Simulation summary

compound  functional  result
Cm InGa$_3$N$_4$(010) [wurtzite (11-20)] on top of Ibam SiS$_2$(010)  r²SCAN+rVV10 with HSE06 band edges  ΔE$_v$ (InGa$_3$N$_4$ relative to SiS$_2$) 1.57 eV; ΔE$_c$ (InGa$_3$N$_4$ relative to SiS$_2$) -0.12 eV
P21/m ZrSe3(001) on P-4m2 AlInP2(001) [zincblende (100)]  r²SCAN+rVV10 with HSE06 band edges  ΔE$_v$ (ZrSe$_3$ relative to AlInP$_2$) -0.219 eV; ΔE$_c$ (ZrSe$_3$ relative to AlInP$_2$) -1.46 eV
Pnnm OsP$_2$(001) on top of P$\bar{3}$m1 Cs$_2$PtC$_2$(10$\bar{1}$0)  r²SCAN+rVV10 with HSE06 band edges  ΔE$_v$ (OsP$_2$ relative to Cs$_2$PtC$_2$) -0.94 eV; ΔE$_c$ (OsP$_2$ relative to Cs$_2$PtC$_2$) -1.07 eV
Fm$\bar{3}$m NaCl(100) on top of P$\bar{4}$3m Cu$_3$NbSe$_4$(110), lattice match 3  r²SCAN+rVV10 with HSE06 band edges  ΔE$_v$ (NaCl relative to Cu$_3$NbSe$_4$) -3.54 eV; ΔE$_c$ (NaCl relative to Cu$_3$NbSe$_4$) 0.999 eV
P4$_2$/mnm TiO$_2$(100) on top of R$\bar{3}$m Bi$_2$Te$_3$(0001)  r²SCAN+rVV10 with HSE06 band edges  ΔE$_v$ (TiO$_2$ relative to Bi$_2$Te$_3$) -2.70 eV; ΔE$_c$ (TiO$_2$ relative to Bi$_2$Te$_3$) 0.412 eV
I222 Ag2BaSnSe4(010) on F-43m ZnSe(111)A  r²SCAN+rVV10 with HSE06 band edges  ΔE$_v$ (Ag$_2$BaSnSe$_4$ relative to ZnSe) 1.28 eV; ΔE$_c$ (Ag$_2$BaSnSe$_4$ relative to ZnSe) -0.19 eV
P6$_3$mc BeO(11$\bar{2}$0) on top of R$\bar{3}$m CdCN$_2$(11$\bar{2}$0)  r²SCAN+rVV10 with HSE06 band edges  ΔE$_v$ (BeO relative to CdCN$_2$) -2.54 eV; ΔE$_c$ (BeO relative to CdCN$_2$) 3.46 eV
P$\bar{1}$ HfZrO$_4$(001) [baddeleyite (001)] on top of R$\bar{3}$c CaCO$_3$(10$\bar{1}$4)  r²SCAN+rVV10 with HSE06 band edges  ΔE$_v$ (HfZrO$_4$ relative to CaCO$_3$) -0.24 eV; ΔE$_c$ (HfZrO$_4$ relative to CaCO$_3$) -2.00 eV
P4$_2$/mnm ZnF$_2$(100) on top of Fm$\bar{3}$m CaTe(100), lattice match 2  r²SCAN+rVV10 with HSE06 band edges  ΔE$_v$ (ZnF$_2$ relative to CaTe) -4.02 eV; ΔE$_c$ (ZnF$_2$ relative to CaTe) 0.105 eV
I4/mcm Ba$_3$SiO$_5$(001) on top of P2$_1$/c TaON(100)  r²SCAN+rVV10 with HSE06 band edges  ΔE$_v$ (Ba$_3$SiO$_5$ relative to TaON) 0.604 eV; ΔE$_c$ (Ba$_3$SiO$_5$ relative to TaON) 2.47 eV
P6$_3$/mmc BN(0001) on top of R$\bar{3}$m GeSb$_2$Te$_4$(0001)  r²SCAN+rVV10 with HSE06 band edges  ΔE$_v$ (BN relative to GeSb$_2$Te$_4$) -2.00 eV
I$\bar{4}$2d CuBSe$_2$(101) on top of P4$_2$/nmc ZrO$_2$(100)  r²SCAN+rVV10 with HSE06 band edges  ΔE$_v$ (CuBSe$_2$ relative to ZrO$_2$) 2.96 eV; ΔE$_c$ (CuBSe$_2$ relative to ZrO$_2$) -0.388 eV
C2/c SrAl$_4$O$_7$(100) on top of Cmce Bi$_2$TeO$_6$(110)  r²SCAN+rVV10 with HSE06 band edges  ΔE$_v$ (SrAl$_4$O$_7$ relative to Bi$_2$TeO$_6$) -0.02 eV; ΔE$_c$ (SrAl$_4$O$_7$ relative to Bi$_2$TeO$_6$) 2.61 eV
R-3m SrZrN2(10-14) on Pnma SnSe(100)  r²SCAN+rVV10 with HSE06 band edges  ΔE$_v$ (SrZrN$_2$ relative to SnSe) 0.17 eV; ΔE$_c$ (SrZrN$_2$ relative to SnSe) 0.34 eV
P2$_1$/c Pb$_2$O$_3$(100) on top of R3m BaTiO$_3$(11$\bar{2}$0)  r²SCAN+rVV10 with HSE06 band edges  ΔE$_v$ (Pb$_2$O$_3$ relative to BaTiO$_3$) 1.30 eV; ΔE$_c$ (Pb$_2$O$_3$ relative to BaTiO$_3$) -0.382 eV
Fm$\bar{3}$m LiF(100) on top of R$\bar{3}$m SrCN$_2$(01$\bar{1}$2)  r²SCAN+rVV10 with HSE06 band edges  ΔE$_v$ (LiF relative to SrCN$_2$) -4.37 eV; ΔE$_c$ (LiF relative to SrCN$_2$) 3.07 eV
BaSnF₆(011̄2) on InP(110)  r²SCAN+rVV10 with HSE06 band edges  ΔE$_v$ (BaSnF$_6$ relative to InP) -5.57 eV; ΔE$_c$ (BaSnF$_6$ relative to InP) 0.802 eV
P$\bar{4}$m2 AlGaAs$_2$(100) [zincblende (110)] on top of Cmc2$_1$ BaMgF$_4$(010)  r²SCAN+rVV10 with HSE06 band edges  ΔE$_v$ (AlGaAs$_2$ relative to BaMgF$_4$) 6.46 eV; ΔE$_c$ (AlGaAs$_2$ relative to BaMgF$_4$) -1.25 eV
Fm$\bar{3}$m Li$_2$S(110) on top of I$\bar{4}$2d CuInSe$_2$(110)  r²SCAN+rVV10 with HSE06 band edges  ΔE$_v$ (Li$_2$S relative to CuInSe$_2$) -1.78 eV; ΔE$_c$ (Li$_2$S relative to CuInSe$_2$) 1.81 eV
Fd$\bar{3}$m Si(100) on top of P$\bar{4}$m2 InGaP$_2$(112) [zincblende (110)], lattice match 3  r²SCAN+rVV10 with HSE06 band edges  ΔE$_v$ (Si relative to InGaP$_2$) 0.430 eV; ΔE$_c$ (Si relative to InGaP$_2$) -0.235 eV
P$\bar{4}$m2 InGaSb$_2$(100) [zincblende (110)] on top of R$\bar{3}$m KLaO$_2$(10$\bar{1}$4)  r²SCAN+rVV10 with HSE06 band edges  ΔE$_v$ (InGaSb$_2$ relative to KLaO$_2$) 2.03 eV; ΔE$_c$ (InGaSb$_2$ relative to KLaO$_2$) -2.99 eV
Fm$\bar{3}$m BaO(100) on top of Fm$\bar{3}$m ZrO$_2$(110)  r²SCAN+rVV10 with HSE06 band edges  ΔE$_v$ (BaO relative to ZrO$_2$) 0.45 eV; ΔE$_c$ (BaO relative to ZrO$_2$) -1.32 eV
Pnma CaMnO$_3$(100) on top of P2/c Lu$_2$WO$_6$(001)  r²SCAN+rVV10 with HSE06 band edges  ΔE$_v$ (CaMnO$_3$ relative to Lu$_2$WO$_6$) -0.49 eV; ΔE$_c$ (CaMnO$_3$ relative to Lu$_2$WO$_6$) -3.32 eV
Fm$\bar{3}$m MgSe(100) on top of F$\bar{4}$3m AlAs(110)  r²SCAN+rVV10 with HSE06 band edges  ΔE$_v$ (MgSe relative to AlAs) -1.27 eV; ΔE$_c$ (MgSe relative to AlAs) -0.709 eV